Computed values

Formula & Space group & Functional & Result \\
\hline
Co2NiGa2 & Cmcm & r2SCAN meta-GGA & hull distance 54 meV/atom; cohesion energy 4.15 eV per atom; total density of states (TDOS) at EF 0.47 per eV per atom; band-structure Sommerfeld coefficient γ_band 5.60 mJ/(mol K²); density 8.99 g/cm3 \\
Na2U2HfSe6 & C2/m & r2SCAN+rVV10 & hull distance 50 meV/atom; cohesion energy 4.91 eV per atom; total density of states (TDOS) at EF 0.08 per eV per atom; band-structure Sommerfeld coefficient γ_band 2.0 mJ/(mol K²); density 6.55 g/cm3; formation energy per atom including spin-orbit coupling -1.516 eV per atom \\
LaPd2Al4 & No. 62 & r2SCAN meta-GGA & hull distance 2 meV/atom; cohesion energy 4.59 eV per atom; total density of states (TDOS) at EF 0.36 per eV per atom; band-structure Sommerfeld coefficient γ_band 6.02 mJ/(mol K²); density 5.80 g/cm3 \\
Cr2MnZn & No. 99 & r2SCAN meta-GGA & hull distance 44 meV/atom; cohesion energy 2.93 eV per atom; total density of states (TDOS) at EF 0.59 per eV per atom; band-structure Sommerfeld coefficient γ_band 5.60 mJ/(mol K²); density 6.62 g/cm3 \\
GdCuSi & No. 194 & r2SCAN meta-GGA & hull distance 0.0 meV/atom; cohesion energy 4.88 eV per atom; total density of states (TDOS) at EF 0.46 per eV per atom; band-structure Sommerfeld coefficient γ_band 3.24 mJ/(mol K²); density 7.20 g/cm3 \\
Ca6Si2Bi & Immm & r2SCAN meta-GGA & hull distance 78 meV/atom; cohesion energy 3.28 eV per atom; total density of states (TDOS) at EF 0.36 per eV per atom; band-structure Sommerfeld coefficient γ_band 7.74 mJ/(mol K²); density 3.12 g/cm3; formation energy per atom including spin-orbit coupling -0.586 eV per atom \\
Mg8Ag2In & No. 44 & r2SCAN meta-GGA & hull distance 34 meV/atom; cohesion energy 2.08 eV per atom; total density of states (TDOS) at EF 0.30 per eV per atom; band-structure Sommerfeld coefficient γ_band 7.9 mJ/(mol K²); density 3.76 g/cm3 \\
Pt2AgSi4 & No. 166 & r2SCAN meta-GGA & hull distance 98 meV/atom; cohesion energy 5.00 eV per atom; total density of states (TDOS) at EF 0.28 per eV per atom; band-structure Sommerfeld coefficient γ_band 4.55 mJ/(mol K²); density 8.58 g/cm3; formation energy per atom including spin-orbit coupling -0.298 eV per atom \\
La5Ge4 & Pnma & r2SCAN meta-GGA & hull distance 13 meV/atom; cohesion energy 4.86 eV per atom; total density of states (TDOS) at EF 0.29 per eV per atom; band-structure Sommerfeld coefficient γ_band 6.21 mJ/(mol K²); density 6.27 g/cm3 \\
Y3PtAl3 & No. 12 & r2SCAN meta-GGA & hull distance 35 meV/atom; cohesion energy 4.89 eV per atom; total density of states (TDOS) at EF 0.56 per eV per atom; band-structure Sommerfeld coefficient γ_band 9.24 mJ/(mol K²); density 5.56 g/cm3; formation energy per atom including spin-orbit coupling -0.768 eV per atom \\
TiV4W5 & P4/mmm & r2SCAN meta-GGA & hull distance 46 meV/atom; cohesion energy 6.36 eV per atom; total density of states (TDOS) at EF 1.01 per eV per atom; band-structure Sommerfeld coefficient γ_band 23.8 mJ/(mol K²); density 13.22 g/cm3; formation energy per atom including spin-orbit coupling -0.022 eV per atom \\
Ba3SiO & No. 221 & r2SCAN+rVV10 & hull distance 35 meV/atom; cohesion energy 4.28 eV per atom; total density of states (TDOS) at EF 0.02 per eV per atom; band-structure Sommerfeld coefficient γ_band 0.30 mJ/(mol K²); density 4.98 g/cm3 \\
BaCa2Mg & No. 123 & r2SCAN meta-GGA & hull distance 44 meV/atom; cohesion energy 1.98 eV per atom; total density of states (TDOS) at EF 0.85 per eV per atom; band-structure Sommerfeld coefficient γ_band 7.96 mJ/(mol K²); density 2.36 g/cm3 \\
CmFeC2 & No. 38 & r2SCAN meta-GGA & hull distance 23 meV/atom; cohesion energy 6.07 eV per atom; total density of states (TDOS) at EF 0.10 per eV per atom; band-structure Sommerfeld coefficient γ_band 0.29 ×10⁻⁴ k_B/K per atom; density 10.4 g/cm3; total magnetic moment 0.00 μB per formula unit \\
ordered Zr0.5Ti0.5Bi2 & No. 97 & r2SCAN+rVV10 & hull distance 17 meV/atom; cohesion energy 3.79 eV per atom; total density of states (TDOS) at EF 0.32 per eV per atom; band-structure Sommerfeld coefficient γ_band 2.25 mJ/(mol K²); density 10.73 g/cm3; formation energy per atom including spin-orbit coupling -0.238 eV per atom \\
RbGdCuS3 & Cmcm & r2SCAN+rVV10 & hull distance 61 meV/atom; cohesion energy 4.55 eV per atom; total density of states (TDOS) at EF 0.48 per eV per atom; band-structure Sommerfeld coefficient γ_band 6.84 mJ/(mol K²); density 4.50 g/cm3 \\